Zn(0001) bonded to HfO$_{2}$(110) (polar orthorhombic hafnia type)
functional: r²SCAN+rVV10
vertical distance across the interface: 2.33 Å